Simulation summary

rVV10 run on CH8N4O4S in P-1 finished: volume of the unit cell (36 atoms) = 318.8 Å³
rVV10 run on CuAu3F8 in C2/m finished: conventional cell volume (Z = 2) = 357.0 Å³, volume per atom = 14.87 Å³
HSE06 hybrid DFT run on RbGaAsH in P63mc finished: volume of the unit cell (Z = 2) = 185.9 Å³
GGA-PBEsol run on TaW2 in Fd-3m finished: unit cell volume (24 atoms) = 408.5 Å³
r2SCAN+D3(BJ) run on ZrS2 in P21/c finished: conventional cell volume (12 atoms) = 243.3 Å³, volume per atom = 20.27 Å³
MACE-MPA-0 (machine-learned potential) run on CsRbHfF6 in P3m1 finished: unit cell volume = 179.5 Å³, number of atoms in the cell = 9
r2SCAN meta-GGA run on Ac2BiHO in I-4m2 finished: cell volume (10 atoms) = 244.2 Å³
PET-OMat-S (machine-learned potential) run on Ti4PSb3 in Cmmm finished: cell volume V = 324.2 Å³, number of formula units Z = 2